[PBE] hexagonal Zr5CuPb3 (P6_3/mcm, No. 193): volume of the conventional unit cell = 398.0 Å³, number of formula units Z = 2, volume per atom = 22.11 Å³
[r2SCAN] hexagonal ScPt2Si (P6_3/mmc, No. 194): volume of the unit cell = 131.0 Å³, number of formula units Z = 2
[r2SCAN] tetragonal MnFeB (P4/mbm, No. 127): unit cell volume = 114.7 Å³, number of atoms in the cell = 12, volume per atom = 9.560 Å³
[PBEsol] tetragonal BaMn2As2 (I4/mmm, No. 139): unit cell volume (Z = 2) = 209.0 Å³, volume per atom = 20.90 Å³
[SevenNet-l3i5 (machine-learned potential)] LuTaO4 (Cmc21): unit cell volume = 321.6 Å³, number of atoms in the cell = 24
[PBE] CaBe2N2 (Fddd): unit cell volume = 362.0 Å³, number of formula units Z = 8, volume per atom = 9.050 Å³
[RPBE] orthorhombic Si3TiO8 (Cmmm, No. 65): volume of the unit cell (Z = 2) = 265.5 Å³, volume per atom = 11.06 Å³
[rev-vdW-DF2] trigonal ordered Hf0.5Ti0.5Br3 (P-31m, No. 162): volume of the unit cell (8 atoms) = 232.2 Å³